Calculated properties

Formula & Space group & System & Functional & Result \\
\hline
HfSn(100) surface & P2$_1$3, cubic & - & GGA-PBEsol & vacuum work function 3.9 eV \\
Y$_3$Mg$_2$Os & P4/mmm, tetragonal & spin-orbit: if heavy & Ziman's formula (on r²SCAN's electron-phonon coupling, with PBEsol's spin-orbit correction) & temperature coefficient of the phonon-limited resistivity at 300 K (r2SCAN, with any spin-orbit correction) 0.356 % per K \\
ZnNi4O5 & C2/m & - & r²SCAN+U shifted to the HSE06 gap & long-wavelength index of refraction 2.16; optical permittivity ε$_{opt}$ 4.67; optical constant n at 589 nm 2.22; Δn(λ → ∞) 0.002; double refraction for 589 nm light 0.002; Abbe number V$_d$ 25 \\
Ca3YRhO6 & R-3c & at 300 K & r²SCAN & κ$_L$ along a in a single 100 nm grain 2.3 W/m-K; b-axis κ$_{ph}$ within one 100 nm crystallite 2.3 W/m-K; c-axis lattice thermal conductivity of a single 100 nm grain 4.4 W/m-K \\
Ti$_4$V$_3$Mn$_5$ & Amm2, orthorhombic & - & r²SCAN, with independent particles & film extinction coefficient at 193 nm 2.19; refractive index n of the film at 193 nm 0.85 \\
Gd3NSe3 & Pnma & - & r²SCAN shifted to the HSE06 gap & calculated optical absorption onset relative to E$_g$ 0.40 eV; photon energy at which the direct absorption coefficient reaches 10 μm⁻¹ 2.91 eV; direct absorption coefficient at 589 nm 0.33 per μm; η$_{max}$ of an ideal 0.5 μm thick solar cell (direct transitions only) 14.7 % \\
Ca3IrC4 & C2/m & - & GGA-PBEsol & minimum optical phonon frequency ω$_{min}$ at the Γ point (imaginary modes negative) 103.5 cm^-1 \\
TiFeSb & F-43m & - & r²SCAN & vibrational Helmholtz free energy at 50 K 34 meV/atom; vibrational Helmholtz free energy at 100 K 31 meV/atom; vibrational Helmholtz free energy at 200 K 15 meV/atom; vibrational Helmholtz free energy at 298 K -11 meV/atom; vibrational Helmholtz free energy at 600 K -135 meV/atom; vibrational Helmholtz free energy at 1000 K -359 meV/atom \\